At the r²SCAN level, interstitial Zn in Ba4AlSi3 in Pmm2 shows a binding energy of a single interstitial Zn atom of -0.72 eV, a single-Zn insertion potential of -0.36 V, a partial atomic volume of a single added Zn atom of 19.3 Å^3 and a ΔM_tot of the cell on adding one Zn atom of -3.34 Bohr magnetons.